Calculations on NaNbS2 (P63/mmc) with DFT (PBEsol) yield a lowest zone-center optical phonon frequency (negative if imaginary) of 52.88 cm^-1, a linear CTE α_avg (300 K) of 11.20 ppm/K, an in-plane (⊥ c) coefficient of linear thermal expansion at room temperature of 8.176 ppm/K, a CTE ∥ c at room temperature of 17.25 ppm/K, a Grüneisen coefficient at a temperature of 300 K of 1.331 and a constant-pressure heat capacity at room temperature of 88.84 J/(mol K).

Calculations on cubic Cu3SbTe4 (P-43m) with DFT (PBEsol) yield a lowest zone-center optical phonon frequency (negative if imaginary) of 45.86 cm^-1, a linear CTE α_avg (300 K) of 18.50 ppm/K, a Grüneisen coefficient at a temperature of 300 K of 1.708, a constant-pressure heat capacity at room temperature of 203.76 J/(mol K) and a S_298.15 of 369.84 J/(mol K).

Calculations on ScAlGaN3 (P3m1) with PET-OMAD-S (machine-learned potential) yield a lowest zone-center optical phonon frequency (negative if imaginary) of 140.6 cm^-1, a linear CTE α_avg (300 K) of 8.924 ppm/K, an in-plane (⊥ c) coefficient of linear thermal expansion at room temperature of 9.090 ppm/K, a CTE ∥ c at room temperature of 8.591 ppm/K, a Grüneisen coefficient at a temperature of 300 K of 1.877 and a constant-pressure heat capacity at room temperature of 113.52 J/(mol K).

Calculations on 2H delafossite copper indium oxide (CuInO2) with DFT (PBEsol) yield a lowest zone-center optical phonon frequency (negative if imaginary) of 36.91 cm^-1, a linear CTE α_avg (300 K) of 3.704 ppm/K, an in-plane (⊥ c) coefficient of linear thermal expansion at room temperature of 4.519 ppm/K, a CTE ∥ c at room temperature of 2.075 ppm/K, a Grüneisen coefficient at a temperature of 300 K of 0.572 and a constant-pressure heat capacity at room temperature of 80.88 J/(mol K).